tetragonal Cu2GeSiTiZr (I4mm) | r2SCAN meta-GGA | unit-cell volume 181.1 Å³ | number of formula units Z 2
monoclinic Ca2O6RuSc (C2/m) | HSE06 hybrid DFT | unit-cell volume 238.2 Å³ | number of formula units Z 2